Simulation summary

Calculations on CaMg2AsN (P4/mmm) with DFT (r2SCAN) yield a mean atomic volume of 17.1 Å³/atom. Calculations on BiGaTe (#8) with r2SCAN and r2SCAN+rVV10 (remark: signs depend on the cell's orientation) yield an electronic part of the linear electro-optic coefficient r11 of 1.86 pm/V, an electronic part of the linear electro-optic coefficient r31 of 0.80 pm/V, an electronic part of the linear electro-optic coefficient r13 of 0.62 pm/V, an electronic part of the linear electro-optic coefficient r62 of -1.82 pm/V, an electronic part of the linear electro-optic coefficient r51 of 0.62 pm/V and an electronic part of the linear electro-optic coefficient r23 of 0.99 pm/V. Calculations on CuO₅OsPb (#15) with r2SCAN+U yield an osmium 5d occupation number per atom of 5.0, a centre of gravity of the occupied Os 5d states with respect to the Fermi energy of -5.62 eV, an oxygen 2p occupation number per atom of 4.9 and a centre of gravity of the occupied O 2p states with respect to the Fermi energy of -4.36 eV. Calculations on Bi₂HfN₂S₂ (#139) with MACE-MPA-0 (machine-learned potential) yield a mean atomic volume of 18.7 Å³/atom. With hybrid DFT (HSE06), we obtain for Na₃PaS₆Sr₂ (#12) a calculated direct band gap of 3.36 eV, a bandgap calculated with spin–orbit coupling (SOC) of 3.28 eV and a calculated minimum vertical band gap in the presence of SOC of 3.28 eV. Calculations on Al₂Fe₃Ti(101) (#123) (10.9 Å thin film) with DFT-PBEsol (remark: doubtful) yield an E_vac − EF of 4.13 eV. Calculations on a substitutionally disordered alloy of Al₀.₅Sc₀.₅F₃ (#167) with hybrid DFT (HSE06) yield a calculated bandgap of 8.97 eV. With DFT (r2SCAN), we obtain for Ga₂LiPd(221) (#225) (remark: perhaps lowered by a distortion) a surface energy γ of 0.84 J/m^2. With DFT (r2SCAN), we obtain for CuHf₅Sb₃ (#193) a spectral reflectance R(λ) at 450 nm of 45 %, a spectral reflectance R(λ) at 550 nm of 51 %, a spectral reflectance R(λ) at 633 nm of 51 % and a spectral reflectance R(λ) at 650 nm of 51 %. Calculations on B₃C₄Sc₄ (#65) with DFT (r2SCAN) yield an average interband dielectric loss factor ε″ over the 800–2500 nm band of 13. Calculations on Tb on Ca's site in Ca3Al2N4 (C2/c) (site 4e at 0 0.1 0.25, in the growth that favours it most) with r2SCAN with HSE06 band edges (remark: further charges may be stable) yield a ΔHf (EF = E_VBM + Eg/2) of 0.47 eV. With hybrid DFT (HSE06), we obtain for BaGd₂O₁₀Si₃ (#11) an ε∞ of 3.00, an optical refractive index of 1.73, a n_max − n_min of 0.026, a below-gap reflectance of 0.072 and a clamped-ion polarisability of 21.2 Å³ per formula unit. Calculations on Ba₂MnS₅Sc (#36) with r2SCAN+rVV10 yield an electron m* (∥ c) of 1.9 m_e, a conduction-band effective mass along a of 3.0 m_e and an electron mass parallel to the b-axis of 4.9 m_e. Calculations on a substitutional Mg impurity at the Y site (Mg_{Y}) in scheelite-type yttrium orthovanadate with the study of a defect (r2SCAN, against HSE06's band edges) yield an E_form (mid-gap Fermi level, growth conditions favoring the defect) of 1.24 eV. Calculations on Rh₄Sc₃Sn (#166) with DFT (r2SCAN) yield a mean Bader effective charge QB of Sc of 1.59 e, a mean Bader effective charge QB of Rh of -1.27 e and a mean Bader effective charge QB of Sn of 0.32 e. With hybrid DFT (HSE06), we obtain for Mg₃O₁₁Ta₆(011̄1) (#164) (top layer a half-occupied layer of Mg, then Ta₄O₅, from the bulk band edges) a surface ionization potential of 4.58 eV.